Calculated properties

compound & space group & theory & remark & result \\
\hline
hexagonal InGa$_2$As$_3$ & P6$_3$mc, hexagonal & PET-OMAD-S (machine-learned potential) & - & cell volume V (12 atoms) 294.8 Å³ \\
Hg2Ge & I41/amd & PET-OMat-S (machine-learned potential) & doubtful & cell volume V (12 atoms) 290.9 Å³; volume per atom 24.25 Å³ \\
monoclinic CsRb$_3$Tl$_2$In$_2$Te$_4$ & Pm, monoclinic & LDA & - & cell volume V 469.5 Å³; number of atoms in the cell 12 \\
CrMn5Fe2 & I4/mmm & r2SCAN & - & cell volume V (Z = 2) 211.7 Å³ \\
Ba2PbTeO6 & C2/m & HSE06 & - & cell volume V (Z = 2) 324.0 Å³ \\
orthorhombic Al$_2$Rh & Pmmm, orthorhombic & HSE12s & - & cell volume V (6 atoms) 83.45 Å³; volume per atom 13.91 Å³ \\
rhombohedral CdY$_2$PbO$_6$ & R3, rhombohedral & r²SCAN+rVV10 & - & cell volume V (hexagonal axes, 30 atoms) 426.2 Å³ \\
SnGeTe2 & Cm & PBEsol & - & cell volume V 226.6 Å³; number of formula units Z 2 \\
YScAg4 & C2/m & r2SCAN & - & cell volume V 238.9 Å³; number of formula units Z 2 \\
In4Te3S & Pm & PET-MAD-S 1.6+D3(BJ) (machine-learned potential) & doubtful: it relaxed to a cell whose proportions differ from the given one's by over 8% & cell volume V 235.8 Å³; number of atoms in the cell 8; volume per atom 29.47 Å³ \\
orthorhombic Ti$_3$IrO & Cmcm, orthorhombic & r2SCAN & - & cell volume V 268.4 Å³; number of atoms in the cell 20 \\
orthorhombic lanthanum gallate & Imma, orthorhombic & PBE+D3 & - & cell volume V 241.9 Å³; number of formula units Z 4; volume per atom 12.09 Å³ \\
tetragonal YFeSi & P4/nmm, tetragonal & r2SCAN & - & cell volume V 105.4 Å³; number of formula units Z 2; volume per atom 17.56 Å³ \\
tetragonal Pt$_2$CdZn & P4/mmm, tetragonal & PBE & - & cell volume V 64.07 Å³; number of formula units Z 1 \\
sperrylite (platinum diarsenide) & - & LDA & - & cell volume V (12 atoms) 210.0 Å³ \\
Mo2CSi & P-6m2 & PBEsol & - & cell volume V (4 atoms) 49.12 Å³ \\
tetragonal KCdAs & P4/nmm, tetragonal & SevenNet-0 (machine-learned potential) & - & cell volume V 172.9 Å³; number of formula units Z 2 \\
Mn3PdPt12 & P4/mmm & r2SCAN & - & cell volume V 240.2 Å³; number of atoms in the cell 16 \\
ZrPdSn & F-43m & optB88-vdW & - & cell volume V 265.4 Å³; number of formula units Z 4 \\
monoclinic Ga$_2$ZnSnN$_4$ & Pm, monoclinic & MACE-MPA-0+D3(BJ) (machine-learned potential) & - & cell volume V 100.5 Å³; number of formula units Z 1 \\
Co4TbP12 & Im-3 & PBE & - & cell volume V (34 atoms) 473.6 Å³ \\
orthorhombic BaCaLi$_2$Zn$_2$ & Amm2, orthorhombic & PBE & - & cell volume V 609.1 Å³; number of atoms in the cell 24 \\
tetragonal Mg$_6$RuS$_6$O$_2$ & I4/mmm, tetragonal & r2SCAN & - & cell volume V 503.5 Å³; number of atoms in the cell 30 \\
HfZrW2C4 & C2/m & PBEsol & - & cell volume V (16 atoms) 178.7 Å³; volume per atom 11.17 Å³ \\
Y6IrS12 & R-3 & r2SCAN & - & cell volume V (hexagonal axes, 57 atoms) 1311 Å³; volume per atom 22.99 Å³ \\
RhPt2Al4 & R-3m & PBEsol & - & cell volume V (hexagonal axes) 315.1 Å³; number of atoms in the cell 21; volume per atom 15.01 Å³ \\
Ge5SSe5Te4 & P3m1 & r²SCAN+D3(BJ) & - & cell volume V 367.7 Å³; number of formula units Z 1 \\
K3RhH4F10 & P1 & r²SCAN+rVV10 & - & cell volume V 238.3 Å³; number of atoms in the cell 18; volume per atom 13.24 Å³ \\
orthorhombic Ca$_2$ZnSb & Amm2, orthorhombic & r²SCAN+rVV10 & - & cell volume V (8 atoms) 219.9 Å³ \\
trigonal In$_2$GaAlN$_4$ & P3m1, trigonal & PBEsol & - & cell volume V (16 atoms) 210.5 Å³; volume per atom 13.15 Å³ \\
trigonal CsPdO$_6$Br & P312, trigonal & MACE-MPA-0+D3(BJ) (machine-learned potential) & - & cell volume V 151.0 Å³; number of atoms in the cell 9; volume per atom 16.78 Å³ \\
tetragonal AuTlTe$_2$ & I-4m2, tetragonal & r2SCAN & - & cell volume V (Z = 2) 244.7 Å³; volume per atom 30.59 Å³ \\